Simulation summary

B4C (Cm, #8) was studied in BEEF-vdW (remark: in the model cell's axes, which needn't be the real crystal's), where its elastic tensor component C11 equals 501 GPa, its elastic tensor component C12 equals 94.9 GPa, its elastic tensor component C13 equals 90.2 GPa, its elastic tensor component C33 equals 550 GPa, its elastic tensor component C44 equals 206 GPa and its elastic tensor component C66 equals 187 GPa.
CuAs2O4 (P42/mbc, #135) was studied in revPBE (remark: it relaxed far from the starting structure; from a calculation that gave no moduli), where its elastic tensor component C11 equals 1.1 GPa, its elastic tensor component C12 equals 0.3 GPa, its elastic tensor component C13 equals 0.3 GPa, its elastic tensor component C33 equals 89.6 GPa, its elastic tensor component C44 equals 0.2 GPa and its elastic tensor component C66 equals 1.0 GPa.
Within PET-OMat-S (machine-learned potential), BaMg2AgIn (I4mm, #107) is found to have an elastic tensor component C11 of 31.89 GPa, an elastic tensor component C12 of 33.31 GPa, an elastic tensor component C13 of 29.87 GPa, an elastic tensor component C33 of 38.55 GPa and an elastic tensor component C44 of 16.64 GPa.
Within MACE-MPA-0 (machine-learned potential), GeSb3 (R-3m, #166) is found to have an elastic tensor component C11 of 68.26 GPa, an elastic tensor component C12 of 33.48 GPa, an elastic tensor component C13 of 24.36 GPa, an elastic tensor component C33 of 37.54 GPa, an elastic tensor component C44 of -6.37 GPa and a highest zone-center phonon frequency of the computed cell of 161.0 cm⁻¹.
Within SevenNet-0 (machine-learned potential), Ba2MgTe2I2 (I4/mmm, #139) is found to have an elastic tensor component C11 of 46.80 GPa, an elastic tensor component C12 of 14.67 GPa, an elastic tensor component C13 of 15.53 GPa, an elastic tensor component C33 of 47.40 GPa and an elastic tensor component C44 of -3.33 GPa.
Within revPBE+D3, W5B21 (P63/m, #176) (remark: in the model cell's axes, which needn't be the real crystal's) is found to have an elastic tensor component C11 of 647 GPa, an elastic tensor component C12 of 112 GPa, an elastic tensor component C13 of 152 GPa, an elastic tensor component C33 of 562 GPa, an elastic tensor component C44 of 281 GPa and an elastic tensor component C66 of 267 GPa.
KCN (Pmmn) was studied in optB86b-vdW (remark: in the model cell's axes, which needn't be the real crystal's), where its elastic tensor component C11 equals 28.6 GPa, its elastic tensor component C12 equals 3.0 GPa, its elastic tensor component C13 equals 22.1 GPa, its elastic tensor component C33 equals 42.6 GPa, its elastic tensor component C44 equals 2.7 GPa and its elastic tensor component C66 equals 3.9 GPa.
GdGaAl3 (I4mm) was studied in SevenNet-l3i5 (machine-learned potential), where its elastic tensor component C11 equals 84.90 GPa, its elastic tensor component C12 equals 59.38 GPa, its elastic tensor component C13 equals 56.75 GPa, its elastic tensor component C33 equals 108.3 GPa and its elastic tensor component C44 equals -34.46 GPa.
Sc2V3Fe (P63/mmc, #194) was studied in DFT (PBEsol) (remark: doubtful: the cell is unstable against strain in DFT), where its elastic tensor component C11 equals 172.3 GPa, its elastic tensor component C12 equals 117.5 GPa, its elastic tensor component C13 equals 119.0 GPa, its elastic tensor component C33 equals 167.8 GPa and its elastic tensor component C44 equals -114.4 GPa.
Within PET-OMat-S (machine-learned potential), Mg2La2Pt3 (R-3m, #166) is found to have an elastic tensor component C11 of 85.98 GPa, an elastic tensor component C12 of 88.47 GPa, an elastic tensor component C13 of 53.35 GPa, an elastic tensor component C33 of 104.3 GPa and an elastic tensor component C44 of 16.42 GPa.
Within RPBE, Mg7Si4O14(OH)2 (C2, #5) (remark: in the model cell's axes, which needn't be the real crystal's) is found to have an elastic tensor component C11 of 210 GPa, an elastic tensor component C12 of 50.6 GPa, an elastic tensor component C13 of 69.2 GPa, an elastic tensor component C33 of 238 GPa, an elastic tensor component C44 of 72.3 GPa and an elastic tensor component C66 of 68.6 GPa.